Computed values

- MnTi6S12 [C2/m]: r2SCAN D(E_F) 0.38 per eV per atom
- FrMgBr3 [P63/mmc]: r²SCAN+rVV10 EFG tensor eigenvalue V_zz for Br -10.6 ×10²¹ V/m², EFG asymmetry (Br) 0.42, Br quadrupolar coupling constant C_Q (absolute value) 79.2 MHz, highest ν_NQR(Br) 40.8 MHz
- InAl2P3 [I-4m2]: LDA computed minimum direct energy gap 1.663 eV
- RhCuGe2 [Pmc21]: r2SCAN bulk resistivity times mean free path along the axis where the product is largest 44.8 ×10⁻¹⁶ Ω m²
- Mg5In2Sn2 [C2/m]: r2SCAN second-order elastic constant C44 17.6 GPa, second-order elastic constant C55 25.5 GPa, second-order elastic constant C66 21.7 GPa, second-order elastic constant C15 -6.8 GPa, second-order elastic constant C25 3.8 GPa, second-order elastic constant C35 4.2 GPa
- Sc5Ti4N7 [C2/m]: r2SCAN total magnetic moment per atom 0.00 Bohr magnetons per atom
- AgCrTiS4 [Cm]: r2SCAN bulk modulus B 60 GPa
- MgRh4Zn8 [I4/mmm]: r2SCAN D(E_F) 0.29 per eV per atom
- Na2PuSn3Se6 [C2/m]: r²SCAN+rVV10 density of states effective mass for electrons 3.9 m0, effective density of states in the conduction band at 300 K 1.9e+20 cm^-3, separation between the lowest conduction band and the next one of the same spin 0.18 eV, effective mass of holes 0.87 m0, density-of-states mass m_d* for holes 1.7 m0, effective density of states at the valence band edge at 300 K 5.7e+19 cm^-3
- Ba2SrCu3As3 [R32]: HSE06 speed of sound (shear waves, polycrystal) 2.531 km/s, Debye characteristic temperature from elastic data 287.3 K
- Y2Ni3RhSi4 [P-4m2]: r2SCAN bare plasma frequency ω_pl 4.38 eV, √⟨v_F²⟩ 4.90 ×10⁵ m/s, ρλ 13.4 ×10⁻¹⁶ Ω m², minimum plasma frequency 3.69 eV, largest principal value of ω_p 4.69 eV, figure of merit ρλ along the optimal transport axis 11.5 ×10⁻¹⁶ Ω m²
- Zn2InAl [R-3m]: r2SCAN average net Bader charge per Zn atom -0.42 e, average net Bader charge per In atom 0.02 e, average net Bader charge per Al atom 0.82 e